1. MgMn2O4 [I41/amd]: r2SCAN+rVV10 magnetic moment per atom 0.0 μB per atom; vs experimental value: MgMn2O4 (phase not stated): saturation moment per atom = 0.029 μB (4.2 K, approximate)
2. VTiCrSe4 [#8]: DFT-r2SCAN magnetic moment per atom 0.0 μB per atom
3. SnCrF4 [#109]: r2SCAN+U magnetic moment per atom 0.7 μB per atom
4. Ir3Mn [#221], (111)-oriented surface, t_film = 4.4 Å: DFT-PBEsol magnetic moment per atom 0.7 μB per atom
5. Rh2Sc4Y [#11]: DFT-r2SCAN magnetic moment per atom 0.1 μB per atom
6. Zn5Sc4Y [#123]: DFT-r2SCAN magnetic moment per atom 0.0 μB per atom
7. Mn4FeCo7Zn8 [P1]: DFT-r2SCAN magnetic moment per atom 1.4 μB per atom
8. Pd3Fe5Co2 [#10]: DFT-r2SCAN magnetic moment per atom 2.0 μB per atom